DFT results

Q: What does BEEF-vdW give for Ni3Se4Tl2 (space group Fmmm)?
A: The unit cell volume is 863.2 Å³, the number of atoms in the cell is 36 and the volume per atom is 23.98 Å³.

Q: What does mBEEF give for FeIr6Ru (space group Cmmm) (remark: not the ground state; doubtful)?
A: The unit cell volume is 214.2 Å³ and the number of formula units Z is 2.

Task: estimate the r2SCAN result for In3GaN4 (space group R-3m).
Answer: unit cell volume (hexagonal axes) 284.5 Å³, number of formula units Z 3 and volume per atom 11.86 Å³

Q: What does PBEsol give for Ba4SSe3 (space group Cmmm)?
A: The unit cell volume (16 atoms) is 547.9 Å³.

Q: What does PBEsol give for AgCuInSn (space group Pm)?
A: The unit cell volume is 156.3 Å³ and the number of atoms in the cell is 8.

Task: estimate the HSE03 result for CuRuTi4 (space group P4/mmm).
Answer: unit cell volume 91.70 Å³, number of formula units Z 1 and volume per atom 15.28 Å³

Task: estimate the r2SCAN result for N6NbTiZr4 (space group P4mm).
Answer: unit cell volume 137.6 Å³ and number of atoms in the cell 12

Q: What does r²SCAN+U give for iron orthovanadate (space group I4/mmm)?
A: The unit cell volume (24 atoms) is 275.8 Å³.

Q: What does PBEsol give for Fe4La3O12Y (space group Im-3m)?
A: The unit cell volume is 435.2 Å³ and the number of atoms in the cell is 40.

Task: estimate the PET-OMat-S (machine-learned potential) result for BiLaLi2Se4 (space group P2/m).
Answer: unit cell volume 202.8 Å³, number of atoms in the cell 8 and volume per atom 25.35 Å³

Task: estimate the HSE06+D3 result for I5Sn2Tl (space group I4/mcm).
Answer: unit cell volume 1108 Å³, number of formula units Z 4 and volume per atom 34.62 Å³

Task: estimate the PBEsol result for BiGeScTe4 (space group F222).
Answer: unit cell volume (Z = 4) 859.1 Å³

Q: What does r²SCAN+rVV10 give for Mg19OsS20 (space group R-3m)?
A: The unit cell volume (hexagonal axes) is 2077 Å³, the number of formula units Z is 3 and the volume per atom is 17.31 Å³.

Q: What does LDA give for IrMo2Rh (space group Pmmm)?
A: The unit cell volume (Z = 1) is 56.85 Å³.

Q: What does r²SCAN+rVV10 give for WRuIrCu (space group Pmmm)?
A: The unit cell volume is 54.76 Å³ and the number of formula units Z is 1.

Q: What does r2SCAN give for La3O12RuSr3Zn2 (space group Cm)?
A: The unit cell volume is 583.4 Å³, the number of formula units Z is 2 and the volume per atom is 13.89 Å³.